{"formula": "YIn3Se6", "sg": "R3, No. 146", "xc": "r²SCAN", "net moment [μB/formula unit]": 0.00}
{"formula": "ZnNiPdO4", "sg": "Imma, No. 74", "xc": "r2SCAN+U", "net moment [μB/formula unit]": 0.00}
{"formula": "Cu2Zn3Sb4O16", "sg": "P1, No. 1", "xc": "r2SCAN+U", "net moment [μB/formula unit]": 0.00}
{"formula": "ScInTe3", "sg": "Cmc21", "xc": "optB86b-vdW", "net moment [μB/formula unit]": 0.00}
{"formula": "Y2MoO6", "sg": "P2/c", "xc": "r2SCAN+U", "net moment [μB/formula unit]": 0.00}
{"formula": "Hf14ZrReO32", "sg": "P1, No. 1", "xc": "r²SCAN", "remark": "the magnetic order is undecided", "net moment [μB/formula unit]": 1.00}
{"formula": "Ni11V6O26", "sg": "P-1, No. 2", "xc": "r2SCAN+U", "remark": "the magnetic order is undecided", "net moment [μB/formula unit]": 2.00}
{"formula": "LiNi2F6", "sg": "P4_2nm, No. 102", "xc": "r²SCAN", "remark": "another spin order may be lower", "net moment [μB/formula unit]": 5.00}
{"formula": "PbS5", "sg": "P2_1/m, No. 11", "xc": "optB86b-vdW", "net moment [μB/formula unit]": 0.00}
{"formula": "CoCu3", "sg": "R-3m", "xc": "vdW-DF2", "remark": "other calculations of this phase find no net moment", "net moment [μB/formula unit]": 1.67}
{"formula": "NiAg2Mn2O6", "sg": "R3, No. 146", "xc": "PBEsol", "remark": "another spin order may be lower", "net moment [μB/formula unit]": 2.00}
{"formula": "D023 MnPd3", "sg": "I4/mmm", "xc": "PBEsol+SOC", "remark": "not the ground state", "net moment [μB/formula unit]": 4.54}
{"formula": "K4RuO4", "sg": "I4/m, No. 87", "xc": "r2SCAN+rVV10", "remark": "the magnetic order is undecided", "net moment [μB/formula unit]": 2.00}
{"formula": "HfTi2Cr2N5", "sg": "R-3m", "xc": "PBEsol", "remark": "not the ground state", "net moment [μB/formula unit]": 3.82}
{"formula": "Na3Cr3GeO8", "sg": "P2/m, No. 10", "xc": "PBEsol+U", "remark": "another spin order may be lower", "net moment [μB/formula unit]": 3.0}
{"formula": "InBi2Te", "sg": "P4/mmm", "xc": "r2SCAN+rVV10", "net moment [μB/formula unit]": 0.00}
{"formula": "Fe3CoNi8", "sg": "P2/m", "xc": "r²SCAN", "remark": "another spin order may be lower", "net moment [μB/formula unit]": 16.30}
{"formula": "Sc4CF6", "sg": "P-43m, No. 215", "xc": "r²SCAN", "net moment [μB/formula unit]": 0.00}
{"formula": "CaLa3Ir", "sg": "C2, No. 5", "xc": "r²SCAN", "net moment [μB/formula unit]": 0.33}
{"formula": "NbMn", "sg": "Cmmm, No. 65", "xc": "PBE", "remark": "another spin order may be lower", "net moment [μB/formula unit]": 0.71}
{"formula": "CuSiF6", "sg": "P-1, No. 2", "xc": "r²SCAN", "net moment [μB/formula unit]": 1.00}
{"formula": "ThRhSi2", "sg": "Cmcm, No. 63", "xc": "PBEsol", "net moment [μB/formula unit]": 0.00}
{"formula": "Hf2MnPt9", "sg": "P4/mmm, No. 123", "xc": "BEEF-vdW", "remark": "other calculations of this phase find no net moment", "net moment [μB/formula unit]": 4.52}
{"formula": "Mg6Sn2Ge", "sg": "P-3m1, No. 164", "xc": "r²SCAN", "net moment [μB/formula unit]": 0.00}